Computed values

TlCuThSe3 (Cmcm), Cu on Th's site, in the growth that favours it most; r2SCAN+rVV10 with HSE06 band edges (remark: further charges may be stable); E$_{form}$ (E$_{F}$ at midgap) 0.58 eV